Task: estimate the r2SCAN result for Si as a dilute alloying solute in VCr2C in Cmcm, No. 63 (remark: it replaces V; with a chemical potential of -1.2 eV for the replaced atom).
Answer: solution energy relative to the elemental solute 0.11 eV